Calculated properties

* 2H-MoSe2 (P63/mmc), O_{Se}, in the growth environment that most promotes this defect: r²SCAN+rVV10 with HSE06 band edges formation energy with Fermi level at valence band top (charge 0) 0.61 eV